Simulation summary

Bi₃Y₁₀Sb₃ [P6̄2m]
functional: r²SCAN+rVV10
d ln μ/d ln V of the magnetic moment μ: 2.39
incompressibility K: 67.5 GPa

EuK₂IO₆ [Fm3̄m]
functional: r2SCAN meta-GGA
electric field gradient Vzz at K: 0.017 ×10²¹ V/m²
asymmetry parameter η of the K EFG tensor: 0.00
absolute value of eQV_zz/h at the potassium nucleus: 0.025 MHz
highest ν_NQR(K): 0.012 MHz
electric field gradient Vzz at I: -0.166 ×10²¹ V/m²
asymmetry parameter η of the I EFG tensor: 0.00

ZnNiSnO₉P₂ [Pnma]
functional: r²SCAN+U
average Bader volume of Zn: 11.6 Å³
average Bader volume of Ni: 9.2 Å³
average Bader volume of Sn: 9.9 Å³
average Bader volume of P: 2.8 Å³
average Bader volume of O: 15.1 Å³

PtBaO₃ [C2/m]
functional: r2SCAN meta-GGA
average Bader volume of Ba: 23.8 Å³
average Bader volume of Pt: 13.0 Å³
average Bader volume of O: 13.4 Å³

ScY₂Rb₃Te₆ [C2/m]
functional: r²SCAN+rVV10
electric field gradient Vzz at Y: 0.41 ×10²¹ V/m²
asymmetry parameter η of the Y EFG tensor: 0.20
electric field gradient Vzz at Sc: -0.20 ×10²¹ V/m²
asymmetry parameter η of the Sc EFG tensor: 0.55
absolute value of eQV_zz/h at the scandium nucleus: 1.07 MHz
highest ν_NQR(Sc): 0.222 MHz

amorphous Si₀.₈B₀.₂O₁.₆₃N₀.₁₈/GaN gate stack
functional: r²SCAN with hybrid band edges
remark: a learned potential made the glass
ΔEv (barrier for holes from GaN into Si₀.₈B₀.₂O₁.₆₃N₀.₁₈): 1.42 eV

NiBa₂H₅ [P4/nmm]
functional: r2SCAN meta-GGA
B0: 39 GPa

Nb₂TaSc₃C₆ [C2/m]
functional: r2SCAN meta-GGA
ħω_p (intraband, unscreened): 3.52 eV
minimum unscreened plasma energy over polarizations: 3.38 eV
position of the lowest plasmon resonance: 21.55 eV
αs (opaque sample): 50 %
daylight transmittance of a 10 nm film: 30 %
width of the photon-energy range with hyperbolic dispersion: 0.00 eV

SrSeO₃ [P2₁/m], Er-on-Sr substitution
functional: r²SCAN with HSE06 band edges
full width at half maximum of the emission band at 300 K for hole capture at charge 0: 0.85 eV

Nb₂HfN [P4/nmm]
functional: HSE12s
electronic density of states near the Fermi level (within about 0.2 eV): 0.620 states/eV per atom

Zn₃MgCa₂Si₄ [P4̄m2]
functional: r2SCAN meta-GGA
shortest Zn–Si bond length: 2.38 angstrom
shortest Mg–Si bond length: 2.60 angstrom
shortest Ca–Zn bond length: 3.19 angstrom

Zn₃MgSe₄ [Pmm2]
functional: DFT (PBEsol)
static εr: 9.5

Si₂.₈₃₃Te₀.₁₆₇N₄ [P6₃/m], random substitutional alloy
functional: r2SCAN meta-GGA
enthalpy of mixing: 74.4 meV per atom
regular-solution interaction parameter: 3.310 eV per shared site
theoretical density: 3.48 g/cm3
V/V_Vegard − 1: -0.3 %

W2As3 [P21/m]
functional: r2SCAN meta-GGA
ρλ along the worst axis: 59.4 ×10⁻¹⁶ Ω m²

GdRh2 [Fd-3m]
functional: vdW-DF-cx
net magnetic moment μ: 2.33 μB per atom
measured: saturation moment per atom 2.27 μB (cubic Laves)

Cu₂AgMg [I4/mmm]
functional: SG4
electronic density of states near the Fermi level (within about 0.2 eV): 0.296 states/eV per atom
Fermi velocity averaged over the Fermi surface: 11.47 10⁵ m/s